Computed values

When LaIr2Ga5 in Immm, #71 is calculated with DFT-r2SCAN, the mean Bader charge (La) is 1.61 e, the mean Bader charge (Ir) is -1.51 e and the mean Bader charge (Ga) is 0.28 e. We ran DFT-r2SCAN on Gd4PtCd in F-43m, #216 and found that its volume is 27.5 Å³/atom. When Y4(Te4O10)(SO4)4 in P-1, #2 is calculated with DFT-r2SCAN, the bulk over shear modulus is 1.12, the longitudinal sound speed is 3.64 km/s, the transverse sound speed is 2.32 km/s, the mean sound speed is 2.55 km/s, the Debye temperature is 307 K and the minimum lattice thermal conductivity is 0.75 W/(m K). When H_i in 2H-WSe2 is calculated with DFT-HSE06, the transition level above valence band (+1/0) is 1.18 eV and the transition level below conduction band (+1/0) is 0.27 eV.